TiPd4Au2 (C2/m) by r2SCAN → N(E_F) 0.65 per eV per atom
CaAu2In5 (Immm) by r2SCAN → N(E_F) 0.30 per eV per atom
Mg4NiSn (Immm) by r2SCAN → N(E_F) 0.24 per eV per atom
Sc12Ni6Ag (Im-3) by r2SCAN → N(E_F) 0.98 per eV per atom
MgAg8Al2 (C2/m) by r2SCAN → N(E_F) 0.24 per eV per atom
Yb2Cu2In (P4/mbm) by r2SCAN → N(E_F) 0.89 per eV per atom
ErRhGa (Pnma) by r2SCAN → N(E_F) 0.53 per eV per atom
Nb6RhSb (Pm-3) by r2SCAN → N(E_F) 1.30 per eV per atom
Pd8PtAu3 (P-1) by r2SCAN → N(E_F) 1.14 per eV per atom
K2AgSnBr6 (I4/m) by r²SCAN+rVV10 → N(E_F) 0.17 per eV per atom
Mg2Pd5SnSi2 (P4/mbm) by r2SCAN → N(E_F) 0.30 per eV per atom
ScTiPdPt (F-43m) by r2SCAN → N(E_F) 1.00 per eV per atom